Fe2OF3 (Amm2, no. 38)
functional: r2SCAN+U shifted to the HSE06 gap
calculated absorption onset energy minus bandgap: 1.88 eV
direct absorption onset at α = 10 μm⁻¹: 3.33 eV
direct optical absorption coefficient α at λ = 589 nm: 0.00 per μm
theoretical maximum power conversion efficiency of a 0.5 μm thick solar cell from direct absorption: 0.9 %

Cs2AuF6 (I4/mmm, no. 139)
functional: r2SCAN shifted to the HSE06 gap
calculated absorption onset energy minus bandgap: 0.03 eV
direct absorption onset at α = 10 μm⁻¹: 5.24 eV
direct optical absorption coefficient α at λ = 589 nm: 0.00 per μm
theoretical maximum power conversion efficiency of a 0.5 μm thick solar cell from direct absorption: 6.8 %

double perovskite LiSm2IrO6
functional: r2SCAN shifted to the HSE06 gap
remark: 4f levels left out
calculated absorption onset energy minus bandgap: 0.08 eV
direct absorption onset at α = 10 μm⁻¹: 1.66 eV
direct optical absorption coefficient α at λ = 589 nm: 17 per μm
theoretical maximum power conversion efficiency of a 0.5 μm thick solar cell from direct absorption: 27.1 %

NaRhBr4 (C2/m)
functional: r2SCAN+rVV10 shifted to the HSE06 gap
calculated absorption onset energy minus bandgap: 0.62 eV
direct absorption onset at α = 10 μm⁻¹: 2.79 eV
direct optical absorption coefficient α at λ = 589 nm: 0.00 per μm
theoretical maximum power conversion efficiency of a 0.5 μm thick solar cell from direct absorption: 7.8 %

CuFe2Cl8 (C2/m, no. 12)
functional: r2SCAN+U+rVV10 shifted to the HSE06 gap
calculated absorption onset energy minus bandgap: 0.38 eV
direct absorption onset at α = 10 μm⁻¹: 3.23 eV
direct optical absorption coefficient α at λ = 589 nm: 0.00 per μm
theoretical maximum power conversion efficiency of a 0.5 μm thick solar cell from direct absorption: 4.4 %

AlTeI (C2/m, no. 12)
functional: r2SCAN shifted to the HSE06 gap+SOC
calculated absorption onset energy minus bandgap: 0.49 eV
direct absorption onset at α = 10 μm⁻¹: 3.78 eV
direct optical absorption coefficient α at λ = 589 nm: 0.00 per μm
theoretical maximum power conversion efficiency of a 0.5 μm thick solar cell from direct absorption: 7.3 %

Co2CrS4 (Imma, no. 74)
functional: r2SCAN shifted to the HSE06 gap
calculated absorption onset energy minus bandgap: 0.50 eV
direct absorption onset at α = 10 μm⁻¹: 2.05 eV
direct optical absorption coefficient α at λ = 589 nm: 16 per μm
theoretical maximum power conversion efficiency of a 0.5 μm thick solar cell from direct absorption: 17.2 %

AuPa(PO4)2 (C2/m, no. 12)
functional: r2SCAN shifted to the HSE06 gap+SOC
calculated absorption onset energy minus bandgap: 0.05 eV
direct absorption onset at α = 10 μm⁻¹: 5.26 eV
direct optical absorption coefficient α at λ = 589 nm: 0.00 per μm
theoretical maximum power conversion efficiency of a 0.5 μm thick solar cell from direct absorption: 7.8 %